Calculated properties

Sn4SiS4Se6 (P3m1) was studied in HSE06+D3(BJ), where its computed direct band gap equals 1.442 eV.